First-principles data

PBEsol run on Pt₂Ni₃ intermetallic (I4/mmm) finished: total spin moment = 2.52 μB per formula unit
r²SCAN run on Re5RuB2 (Cm) finished: total spin moment = 0.00 μB per formula unit
r²SCAN run on CoPd8 (I4/mmm) finished: total spin moment = 4.72 μB per formula unit
r2SCAN+rVV10 run on auric fluoride (AuF₃) (P6₁22) finished: total spin moment = 0.00 μB per formula unit
r²SCAN run on AgMg₂AlTe₄ (silver magnesium aluminum telluride) (Pmn2₁) finished: total spin moment = 0.00 μB per formula unit
r2SCAN+U+rVV10 run on Mn₂WBr₇ (manganese tungsten bromide) (P2) finished: total spin moment = 0.00 μB per formula unit
r²SCAN run on ErMn₂Ge₂ (erbium manganese germanide) (I4/mmm) (remark: 4f moments left out) finished: total spin moment = 0.00 μB per formula unit
PBE run on MnNa₃AsCl₂ (P4/nmm) finished: total spin moment = 0.00 μB per formula unit
r²SCAN run on YMnFeAl2C (Pmmm) (remark: doubtful: the cell isn't fully relaxed; another spin order may be lower) finished: total spin moment = 3.61 μB per formula unit
r²SCAN run on FeCoB₈ (iron cobalt boride) (Fdd2) finished: total spin moment = 1.54 μB per formula unit
PBE+D3 run on orthorhombic perovskite samarium ferrite (remark: in its own antiferromagnetic order; 4f moments left out) finished: total spin moment = 0.00 μB per formula unit
BLYP run on Ni₅Cu intermetallic (P4/mmm) finished: total spin moment = 2.81 μB per formula unit
HSEsol run on TlCuFe₂Se₄ (thallium copper iron selenide) (P3₁) finished: total spin moment = 0.00 μB per formula unit
r2SCAN+rVV10 run on HfScRb₂O₃N (Pmm2) finished: total spin moment = 0.00 μB per formula unit
r2SCAN+U run on FeTa₃P₆O₂₄ (R3) finished: total spin moment = 5.00 μB per formula unit
r2SCAN+U run on Na₁₃Ni₇O₂₀ (sodium nickel oxide) (P1̄) (remark: the magnetic order is undecided) finished: total spin moment = 1.00 μB per formula unit
LDA run on Mn₂Ni intermetallic (P4/nmm) finished: total spin moment = 0.00 μB per formula unit
HSE06 run on TmAuW₂O₈ (thulium gold tungsten oxide) (P2/c) (remark: 4f moments left out) finished: total spin moment = 0.00 μB per formula unit
r2SCAN+rVV10 run on BiI3-type samarium(III) iodide (remark: 4f moments left out) finished: total spin moment = 0.00 μB per formula unit
PBE+U run on GeFe₂O₄ (Fd3̄m) (remark: other calculations of this phase find no net moment) finished: total spin moment = 8.00 μB per formula unit
r²SCAN run on 3R-RhAgO₂ finished: total spin moment = 0.00 μB per formula unit
r²SCAN run on Nb₅W₃ intermetallic (P4/mmm) finished: total spin moment = 0.00 μB per formula unit
HSE06 run on LiCrSe2 (R-3m) (remark: other calculations of this phase find no net moment) finished: total spin moment = 3.0 μB per formula unit
r²SCAN run on MgSrSbF (P4/nmm) finished: total spin moment = 0.00 μB per formula unit
PBE run on Li₅CdGeBi (R3m) finished: total spin moment = 0.00 μB per formula unit
r²SCAN run on LiLaNi₂F₈ (lithium lanthanum nickel fluoride) (I422) (remark: another spin order may be lower) finished: total spin moment = 4.00 μB per formula unit
r2SCAN+U run on Cr₃B₇O₁₃F (F4̄3c) finished: total spin moment = 0.00 μB per formula unit
r2SCAN+rVV10 run on C12H14CuN4O4 (Fdd2) finished: total spin moment = 0.00 μB per formula unit
r²SCAN run on Eu6PbSnO2 (P4/mmm) finished: total spin moment = 42.02 μB per formula unit
r²SCAN run on Be₃Al₅B₄ (beryllium aluminum boride) (P4̄3m) finished: total spin moment = 0.00 μB per formula unit
LDA run on full-Heusler Co₂TiGe finished: total spin moment = 1.58 μB per formula unit
r2SCAN+rVV10 run on ReTe2Cl12 (P-1) (remark: other calculations of this phase find no net moment) finished: total spin moment = 3.00 μB per formula unit